First-principles data

Crystal & Symmetry & Method & Result \\
\hline
Al1 In1 O3 & Pm3̄m, no. 221 & r2SCAN & unit cell volume 49.25 Å³; number of atoms in the cell 5; volume per atom 9.850 Å³ \\
ZnI2 & P1 & r²SCAN+rVV10 & unit cell volume 430.1 Å³; number of atoms in the cell 12 \\
Li5 Mg1 Nb1 P4 & P4̄2m, no. 111 & HSE06 & unit cell volume 194.8 Å³; number of formula units Z 1; volume per atom 17.71 Å³ \\
Sc7B8O3 & R-3m & r2SCAN & unit cell volume (hexagonal axes) 557.8 Å³; number of atoms in the cell 54 \\
Ni8 Se15 Si1 & Cm, no. 8 & r2SCAN & unit cell volume (Z = 2) 878.4 Å³ \\
Al1 C2 Nb2 & Immm, no. 71 & MACE-MPA-0 (machine-learned potential) & unit cell volume (10 atoms) 124.7 Å³ \\
FeB-type YPt & Pnma & optB86b-vdW & unit cell volume (Z = 4) 174.2 Å³ \\
Ir5 Mn1 & Cmmm, no. 65 & PBEsol & unit cell volume 163.6 Å³; number of formula units Z 2 \\
Br6 Ru1 Zr1 & P31m, no. 157 & LDA & unit cell volume (Z = 1) 212.8 Å³ \\
CdZn2S2Te & P3m1 & PET-OMat-S (machine-learned potential) & unit cell volume 151.6 Å³; number of atoms in the cell 6; volume per atom 25.27 Å³ \\
B2 Cs1 Nb1 O6 & Pmn2₁, no. 31 & PBE0 & unit cell volume 297.6 Å³; number of atoms in the cell 20 \\
Cd2 Pb1 S1 Se2 & Cm, no. 8 & PET-OMat-S+D3(BJ) (machine-learned potential) & unit cell volume (12 atoms) 368.7 Å³ \\
B1 Lu1 O3 & Pmmn, no. 59 & r2SCAN & unit cell volume (Z = 2) 117.2 Å³ \\
TaTiSi2 & Cmmm & PBE & unit cell volume 122.9 Å³; number of formula units Z 2; volume per atom 15.36 Å³ \\
Au8 Cd3 & C2/m, no. 12 & PET-OMat-S (machine-learned potential) & unit cell volume (22 atoms) 410.4 Å³; volume per atom 18.65 Å³ \\
Cu1 S1 Se1 & P2₁3, no. 198 & r2SCAN & unit cell volume 211.9 Å³; number of formula units Z 4 \\
Al1 Mg2 Zn1 & P6₃/mmc, no. 194 & PBEsol & unit cell volume 151.0 Å³; number of atoms in the cell 8; volume per atom 18.88 Å³ \\
tetragonal LiInO₂ & - & SCAN & unit cell volume (16 atoms) 173.2 Å³ \\
Ti2PtNiCu2Al2 & P-4m2 & PBEsol & unit cell volume 107.5 Å³; number of atoms in the cell 8 \\
Cl15 Eu8 F1 & Pm, no. 6 & r²SCAN+rVV10 & unit cell volume 571.4 Å³; number of formula units Z 1 \\
Mg1 O6 Ta2 & Pbcn, no. 60 & r2SCAN & unit cell volume (Z = 4) 408.2 Å³; volume per atom 11.34 Å³ \\
Ca1 Li4 P2 & R3̄m, no. 166 & r2SCAN & unit cell volume (hexagonal axes) 347.9 Å³; number of atoms in the cell 21 \\
hexagonal Laves phase Fe₂Ta & - & PBE & unit cell volume 155.4 Å³; number of atoms in the cell 12 \\
In1 K1 S2 & I4̄m2, no. 119 & TPSS & unit cell volume (Z = 2) 214.6 Å³ \\